DFT results

Compound & Symmetry & System & Theory & Remark & Result \\
\hline
monoclinic Al$_2$Y$_2$Ge$_3$ & C2/m & - & r2SCAN & - & D(E$_F$) 0.55 per eV per atom \\
Cu3In2(PO4)4 & P21/c & at 600 K & r2SCAN & - & median mean free path of heat-carrying phonons 32 nm; median group velocity v$_g$ of the heat carriers 3.0 km/s; median τ$_{ph}$ (heat carriers) 8.5 ps \\
triclinic BiHgNaBr$_3$Cl$_3$ & P1 & - & r²SCAN+D4 & - & electron effective mass m* 1.55 mₑ \\
hexagonal C$_6$O$_3$N$_6$ & P6$_3$/m & - & r²SCAN+rVV10 & - & shortest N–N bond length 1.12 Å; nearest-neighbour bond length d(C–O) 1.23 Å; nearest-neighbour bond length d(C–N) 1.31 Å \\
trigonal V$_3$SrBa$_2$O$_9$ & P-3m1 & - & HSE06 & doubtful & theoretical bandgap energy 0.00 eV \\
Y6GaBi2 & P-62m & - & r²SCAN+rVV10 & - & Bi 6s orbital occupancy per atom 1.6; normalized first moment of the occupied Bi 6s projected density of states about E$_F$ -11.67 eV; Bi 6p orbital occupancy per atom 3.8; normalized first moment of the occupied Bi 6p projected density of states about E$_F$ -3.29 eV \\
rhombohedral As$_2$SSe$_2$ & R-3m & +3% biaxial strain in the (0001) plane, other dimensions held & vdW-DF-cx & - & minimum optical phonon frequency ω$_{min}$ at the Γ point (imaginary modes negative) 34.26 1/cm \\
orthorhombic IrSnCuS$_4$ & Imma & - & r2SCAN & - & V/N 18.8 Å^3/atom \\
CuIn3As2Se2 & P-4m2 & (101) surface, ending in As over In and Se and, on the other side, ending in In over As and Cu & r²SCAN+rVV10 & - & mean E$_{surf}$ 0.74 J m⁻²; average of the principal surface stresses (mean of both faces, tension positive) 0.4 N/m \\
amorphous 85SiO$_2$–15MgO (mol%) & - & - & r²SCAN+rVV10 & a learned potential made the glass & harmonic c$_V$ at 500 K 0.984 kJ/(kg K); harmonic c$_V$ at 600 K 1.05 kJ/(kg K) \\
rhombohedral Pt$_8$La$_3$Ge & R3m & - & r2SCAN & - & imaginary dielectric function ε$_2$ (interband only) at 0.5 eV 86; imaginary dielectric function ε$_2$ (interband only) at 0.75 eV 46; imaginary dielectric function ε$_2$ (interband only) at 1 eV 29; imaginary dielectric function ε$_2$ (interband only) at 1.25 eV 23; imaginary dielectric function ε$_2$ (interband only) at 1.5 eV 20; imaginary dielectric function ε$_2$ (interband only) at 2 eV 23 \\
Zn3In & Cmcm & (010) surface, 12.6 Å film & v2-sregTM & - & vacuum work function 4.18 eV \\